Mg2[B2O4(OH)](OH) (P21/c, #14) by DFT (r2SCAN) => calculated energy gap 6.34 eV